Calculated properties

Formula, Symmetry, Theory, Result
RbIO₃, Pmn2₁, DFT (PBEsol), volume of the unit cell 179.6 Å³; number of atoms in the cell 10; volume per atom 17.96 Å³
La₆AtO₁₂, R3̄, r2SCAN meta-GGA, "volume of the unit cell (hexagonal axes, Z = 3) 951.9 Å³; volume per atom 16.70 Å³"